DFT (r2SCAN) predicts that HfRuAl3 in No. 221 has a unit cell volume of 241.2 Å³ and a number of atoms in the cell of 15.
DFT-PBEsol gives YSc6InN8 in No. 65 a unit-cell volume of 375.7 Å³ and a number of formula units Z of 2.
rev-vdW-DF2 gives tin monotelluride in No. 63 a unit cell volume of 518.4 Å³ and a number of atoms in the cell of 16.
hybrid DFT (HSE06) predicts that Ag2Se3 in Immm has a cell volume (Z = 2) of 226.4 Å³ and a volume per atom of 22.64 Å³.
HSE06+D3 gives Cu4CdSeI4 in No. 119 a unit cell volume of 521.4 Å³, a number of formula units Z of 2 and a volume per atom of 26.07 Å³.
DFT-PBEsol gives Cd2SnSe2Te in No. 12 (remark: doubtful: it relaxed to a cell whose proportions differ from the given one's by over 8%) a volume of the conventional unit cell (12 atoms) of 302.1 Å³.
DFT-PBEsol predicts that orthorhombic chromium monoboride has a unit-cell volume (8 atoms) of 65.08 Å³ and a volume per atom of 8.135 Å³.
DFT (r2SCAN) predicts that CaZrS3 in Pnma has a volume of the conventional unit cell (20 atoms) of 417.0 Å³.